Calculated properties

Within GGA-PBEsol, HfCoNiSi₃ (R3m, rhombohedral) (under an applied pressure of 8 GPa) (remark: without LO-TO splitting) is found to have an ω_max(Γ) of 372 cm-1.
Within r²SCAN, Ti₃NbN₄ (Pm3̄m, cubic) is found to have a phonon energy at which the cumulative resistivity at 77 K reaches 50% of its total of 17 meV.
Within r2SCAN+U, kaliochalcite (KCu₂H₃S₂O₁₀) is found to have an abs(C_Q) for Cu of 106 MHz, a Cu NQR frequency ν_NQR (highest line) of 52.8 MHz, a zz component of the S electric-field-gradient tensor in its principal axis system of -2.24 ×10²¹ V/m², a quadrupole asymmetry parameter for sulfur of 0.83, an abs(C_Q) for S of 3.76 MHz and a S NQR frequency ν_NQR (highest line) of 2.08 MHz.
Ca₃Au₄Zn₄ (Immm, orthorhombic) was studied in r²SCAN, where its real part of the relative permittivity at 633 nm equals -14 and its imaginary dielectric function ε_2(633 nm) equals 10.
Ba2CrNbS6 (C2/m) was studied in r²SCAN, where its T_CW equals -132 K.
Ti₂CuSi₂ (C2/m, monoclinic) was studied in r²SCAN, where its unscreened free-carrier plasma energy ħω_p equals 3.04 eV, its smallest principal Drude plasma energy ħω_p equals 2.74 eV, its lowest-energy plasmon equals 18.64 eV, its opaque-surface solar absorptance α_sol equals 47 %, its T_vis of a 10 nm film equals 26 % and its spectral width of the hyperbolic regime equals 0.00 eV.
Within r²SCAN, Sc3Zr2Ag (P4/mmm) is found to have a Sc 3d partial density of states at the Fermi level per eV per Sc atom of 0.95, a Zr 4d partial density of states at the Fermi level per eV per Zr atom of 1.12 and an Ag 4d partial density of states at the Fermi level per eV per Ag atom of 0.036.
ZnSiO₃ ilmenite was studied in r²SCAN, where its electron effective mass m_n* (density of states) equals 0.37 m_e, its conduction-band effective DOS at room temperature equals 5.6e+18 per cm³, its spacing of the two lowest CBs equals 3.17 eV, its hole effective mass equals 3.4 m_e, its hole DOS effective mass equals 13 m_e and its effective density of states for holes at room temperature equals 1.2e+21 per cm³.
Lu₃Al (Pm3̄m, cubic) was studied in GGA-PBEsol, where its DOS within ~0.2 eV of E_F equals 0.886 states/eV per atom, its average Fermi velocity equals 3.862 10⁵ m/s, its polycrystalline shear modulus in the Voigt-Reuss-Hill approximation equals 43.60 GPa, its Hill-averaged Young's modulus equals 105.2 GPa, its elastic modulus C11 equals 106.3 GPa and its elastic modulus C12 equals 36.69 GPa.
HfS₂ (P3̄m1, trigonal) was studied in r²SCAN, where its E_form equals -1.8 eV per atom.
Within r2SCAN+rVV10, the (11-20) surface of CdS (P63mc) (ending in CdS over CdS) is found to have a tensile surface stress τ averaged over in-plane directions of 0.2 N/m.
Na₂TiF₆ (P321, trigonal) was studied in r²SCAN, where its average Bader volume per Na atom equals 8.3 Å³, its average Bader volume per Ti atom equals 6.5 Å³ and its average Bader volume per F atom equals 16.4 Å³.
LaBO3 (R3m) was studied in r²SCAN, where its E_hull equals 81 meV/atom, its cohesive energy of the solid equals 6.99 eV per atom and its ρ equals 5.37 g/cm^3. Experiment gives LaBO3 (high-temperature monoclinic, P21/m) a density of 5.12 g/cm³ (X-ray density).
Within r²SCAN, ScPd6Si4 (P-6m2) is found to have a zz component of the Sc electric-field-gradient tensor in its principal axis system of -2.52 ×10²¹ V/m², a quadrupole asymmetry parameter for scandium of 0.00, an abs(C_Q) for Sc of 13.4 MHz and a Sc NQR frequency ν_NQR (highest line) of 2.88 MHz.
Sr2MnTiO6 (P4/mmm) was studied in r2SCAN+U, where its rms displacement of O along c at 298 K equals 0.084 Å and its O RMS displacement ⊥ c at 298 K equals 0.084 Å.
the Nb₄O₅(100) [P4₂/nmc]/GaP(110) [F4̄3m] interface was studied in r2SCAN+rVV10, where its shortest nearest-neighbor distance across the interface equals 1.93 Å and its interface dipole potential equals -0.41 eV.
LaCo₂SnN (Cmcm, orthorhombic) was studied in r²SCAN, where its abs(C_Q) for N equals 0.848 MHz and its N NQR frequency ν_NQR (highest line) equals 0.674 MHz.
Au4SnBi (F-43m) was studied in r²SCAN, where its average Bader volume per Au atom equals 20.1 Å³, its average Bader volume per Sn atom equals 22.5 Å³ and its average Bader volume per Bi atom equals 24.4 Å³.
Within r²SCAN, La₂Au₃Al₄Ge (P4̄m2, tetragonal) is found to have an average net Bader charge per La atom of 1.56 e, an average net Bader charge per Au atom of -2.68 e, an average net Bader charge per Al atom of 1.57 e and an average net Bader charge per Ge atom of -1.36 e.
Within the study of a defect (r2SCAN, against HSE06's band edges), a gallium interstitial defect in chalcopyrite ZnGeSb₂ (I4̄2d, tetragonal) is found to have a defect formation energy E_f (E_F at midgap, most favorable chemical potentials) of 1.84 eV and an energy to form the interstitial from its elemental reservoir at a mid-gap Fermi level of 1.51 eV.
Within r²SCAN, Nb₃Mo₁₃ (Pm3̄m, cubic) is found to have a bulk elastic modulus of 256 GPa.
LaO₂ (Amm2, orthorhombic) was studied in r²SCAN (remark: without LO-TO splitting), where its ω_max(Γ) equals 843 cm-1.
Within r²SCAN, Y₂GeO₅ (P2₁/c, monoclinic) is found to have a Pugh ratio (K/G) of 2.51, a v_l of 6.08 km s⁻¹, a shear sound velocity of 3.10 km s⁻¹, a mean sound velocity v_m of 3.47 km s⁻¹, a T_D of 435 K and a glass limit of κ_lat of 1.2 W/(m K).
NaPrO₂ (I4₁/amd, tetragonal) was studied in r²SCAN, where its specific heat capacity at constant volume c_V (T = 298 K) equals 0.442 kJ/(kg K).